Computed values

At the revPBE+D3 level, Tl4PbTe3 (I4/mcm) shows a unit cell volume of 1014 Å³ and a number of atoms in the cell of 32.
According to r²SCAN, In₃BN₄ (Pm) has a conventional cell volume (8 atoms) of 104.0 Å³.
At the GGA-PBEsol level, Mn₂PBr (P3m1) (remark: not the ground state) shows a unit cell volume (4 atoms) of 76.26 Å³ and a volume per atom of 19.07 Å³.
At the rVV10 level, UNi4Al (F-43m) shows a conventional cell volume of 332.8 Å³, a number of formula units Z of 4 and a volume per atom of 13.87 Å³.
At the r²SCAN level, Rh₅Tl₂O₁₀ (P2₁/m) shows a unit cell volume of 517.1 Å³ and a number of formula units Z of 2.
According to r²SCAN, LaNbO4 (I41/a) has a unit cell volume (Z = 4) of 338.8 Å³ and a volume per atom of 14.12 Å³.
According to GGA-PBEsol, cubic AgCs₂SbBr₆ has a unit-cell volume (Z = 4) of 1362 Å³.
At the HSE level, Cu2InGaS4 (I-4) shows a volume of the conventional unit cell (16 atoms) of 323.6 Å³ and a volume per atom of 20.22 Å³.
According to PET-OMAD-S (machine-learned potential), Zn₃STe₂ (I4/mmm) has a volume of the unit cell of 250.0 Å³ and a number of atoms in the cell of 12.
At the HSE level, Al₄NiYGe₂ (R3̄m) shows a unit-cell volume (hexagonal axes, 24 atoms) of 442.7 Å³.
According to GGA-PBE, LaYTi2O6 (P4/mmm) has a unit-cell volume of 120.4 Å³, a number of formula units Z of 1 and a volume per atom of 12.04 Å³.
According to r2SCAN+D3(BJ), Bi₄STe₂Se₃ (Cm) has a volume of the unit cell of 608.8 Å³, a number of formula units Z of 2 and a volume per atom of 30.44 Å³.